Q: What does r2SCAN give for LaPtGe (P-6m2)?
A: The reflectivity for light of wavelength 450 nm is 34 %, the reflectivity for light of wavelength 550 nm is 41 %, the reflectivity for light of wavelength 633 nm is 54 % and the reflectivity for light of wavelength 650 nm is 55 %.

Task: estimate the r2SCAN result for Ca<sub>2</sub>MgCu<sub>3</sub>Sn<sub>4</sub> (P-4m2).
Answer: ρ × λ (worst axis) 27.9 ×10⁻¹⁶ Ω m²

Task: estimate the PBEsol result for SrCrF<sub>6</sub> (Fm-3m).
Answer: magnetic moment 0.25 Bohr magnetons per atom

Task: estimate the r2SCAN+U result for CeVO<sub>3</sub> (P2<sub>1</sub>/c).
Answer: J<sub>s</sub> 0.19 T

Task: estimate the r2SCAN+rVV10 result for C11H11CdNO5 (P-1, No. 2).
Answer: ⟨V<sub>Bader</sub>⟩(N) 11.1 Å3, ⟨V<sub>Bader</sub>⟩(H) 6.4 Å3, ⟨V<sub>Bader</sub>⟩(Cd) 14.7 Å3, ⟨V<sub>Bader</sub>⟩(C) 9.3 Å3 and ⟨V<sub>Bader</sub>⟩(O) 15.8 Å3

Q: What does r2SCAN+U give for spinel CoMn<sub>2</sub>O<sub>4</sub> (at a temperature of 300 K)?
A: The a-axis lattice thermal conductivity of a single 100 nm grain is 12 W/mK, the b-axis lattice thermal conductivity of a single 100 nm grain is 12 W/mK and the single-grain lattice thermal conductivity κ<sub>l</sub> (c axis, 100 nm grain) is 6.0 W/mK.

Task: estimate the r2SCAN+rVV10 result for KAg<sub>2</sub>Br<sub>3</sub> (Pmmn).
Answer: electric field gradient V<sub>zz</sub> at K 0.62 ×10²¹ V/m², K-site field-gradient asymmetry parameter 0.97, magnitude of C<sub>Q</sub>(K) 0.908 MHz, highest-frequency K NQR line 0.521 MHz, electric field gradient V<sub>zz</sub> at Ag -7.84 ×10²¹ V/m² and Ag-site field-gradient asymmetry parameter 0.15

Q: What does r2SCAN give for ZnGaON (Pmc2<sub>1</sub>)?
A: The root-mean-square displacement of Zn along one axis at 298 K is 0.077 angstrom, the root-mean-square displacement of Ga along one axis at 298 K is 0.065 angstrom, the root-mean-square displacement of O along one axis at 298 K is 0.072 angstrom and the root-mean-square displacement of N along one axis at 298 K is 0.071 angstrom.

Task: estimate the r2SCAN result for CaPtSb (P-6m2).
Answer: formation enthalpy -1.03 eV atom⁻¹

Q: What does r2SCAN+U+rVV10 give for TlCrGeCl<sub>6</sub> (P312)?
A: The E<sub>hull</sub> is 67 meV per atom, the volumetric mass density is 3.57 g cm⁻³ and the formation energy E<sub>f</sub> calculated with spin–orbit coupling (SOC) is -1.120 eV atom⁻¹.

Task: estimate the r2SCAN result for Y<sub>3</sub>SnCN (P-3m1).
Answer: magnetic moment on the carbon atom 0.18 μ_B

Task: estimate the r2SCAN result for Y<sub>2</sub>RhPt<sub>9</sub> (P4/mmm).
Answer: magnetic moment 0.20 Bohr magnetons per atom

Task: estimate the r2SCAN result for Ag<sub>3</sub>Zn<sub>2</sub>Al<sub>6</sub> (R-3m).
Answer: interband part of Im ε(ω) at a photon energy of 0.5 eV 182, interband part of Im ε(ω) at a photon energy of 0.75 eV 78, interband part of Im ε(ω) at a photon energy of 1 eV 69, interband part of Im ε(ω) at a photon energy of 1.25 eV 62, interband part of Im ε(ω) at a photon energy of 1.5 eV 39 and interband part of Im ε(ω) at a photon energy of 2 eV 21

Q: What does r2SCAN+rVV10 with HSE06 band edges give for gold-site nickel (NiAu) in Au<sub>2</sub>O(SeO<sub>3</sub>)<sub>2</sub> (Pba2)?
A: The unpaired electron number in the q = 0 state is 1 and the unpaired electron number in the q = -1 state is 0.00.

Task: estimate the r2SCAN result for the (110) face of Sc<sub>2</sub>MgGa<sub>2</sub> (P4/mbm) (outermost layer half a layer of Mg, subsurface Sc).
Answer: tensile surface stress τ averaged over in-plane directions 0.6 N/m

Q: What does r2SCAN give for SrIrGa<sub>6</sub> (P4/mmm)?
A: The interband part of Im ε(ω) at a photon energy of 0.5 eV is 69, the interband part of Im ε(ω) at a photon energy of 0.75 eV is 58, the interband part of Im ε(ω) at a photon energy of 1 eV is 40, the interband part of Im ε(ω) at a photon energy of 1.25 eV is 26, the interband part of Im ε(ω) at a photon energy of 1.5 eV is 19 and the interband part of Im ε(ω) at a photon energy of 2 eV is 17.

Q: What does r2SCAN give for Mg2Ga4Ge (I4/mmm)?
A: The Ga 4s partial density of states at the Fermi level per eV per Ga atom is 0.064, the Ga 4p partial density of states at the Fermi level per eV per Ga atom is 0.21, the Ge 4s partial density of states at the Fermi level per eV per Ge atom is 0.10 and the Ge 4p partial density of states at the Fermi level per eV per Ge atom is 0.13.

Q: What does r2SCAN+rVV10 give for Ba<sub>8</sub>RhAu<sub>2</sub> (C2/m)?
A: The elastic constant C<sub>11</sub> is 17.7 GPa, the elastic constant C<sub>12</sub> is 7.8 GPa, the elastic constant C<sub>13</sub> is 6.4 GPa, the elastic constant C<sub>22</sub> is 24.1 GPa, the elastic constant C<sub>23</sub> is 6.8 GPa and the elastic constant C<sub>33</sub> is 22.7 GPa.

Q: What does r2SCAN+rVV10 shifted to the HSE06 gap give for InTe (C2/m)?
A: The static refractive index n(0) is 3.06, the ε<sub>∞</sub> is 9.39, the real refractive index (589 nm) is 3.66, the optical anisotropy Δn in the long-wavelength limit is 0.129, the birefringence at 589 nm is 0.275 and the direct absorption onset at α = 1 μm⁻¹ is 1.56 eV.

Q: What does r2SCAN+rVV10 give for Sr<sub>2</sub>ZnAsP (Cmc2<sub>1</sub>) (at a temperature of 600 K)?
A: The phononic part of the thermal conductivity is 0.91 W/mK, the isotopically pure κ<sub>ph</sub> is 0.91 W/mK, the lattice thermal conductivity including grain-boundary scattering (100 nm grains) is 0.80 W/mK, the lattice thermal diffusivity (D<sub>lat</sub>) is 0.58 mm²/s, the C<sub>V</sub> per unit volume is 1.58 MJ/(m³ K) and the C<sub>v</sub>-weighted anharmonic phonon linewidth as % of frequency is 6.7.

Task: estimate the r2SCAN+rVV10 result for Li<sub>2</sub>ReCl<sub>6</sub> (R-3).
Answer: Weiss temperature -44 K

Task: estimate the HSE06 result for Ba<sub>11</sub>InSb<sub>9</sub> (Iba2).
Answer: calculated electronic band gap 1.24 eV

Task: estimate the HSE06 result for Cu<sub>2</sub>ZnZrS<sub>4</sub> (I-42m).
Answer: calculated electronic band gap 2.14 eV

Q: What does r2SCAN give for Rh2ZnIn (P4/mmm)?
A: The V/N is 14.9 Å^3/atom.